Simulation summary

Heusler Co2MnGa [Fm-3m]
functional: DFT (r2SCAN)
unit-cell volume (Z = 4): 182.9 Å³
volume per atom: 11.43 Å³